First-principles data

Formula, Symmetry, Case, Theory, Surface ionisation energy by G0W0 [eV], Surface electron affinity by G0W0 at the most stable face [eV]
PbCl₂F₂, I4/mmm, (001)-oriented surface, band alignment in G0W0 (on r2SCAN's bands), 10.04, 5.95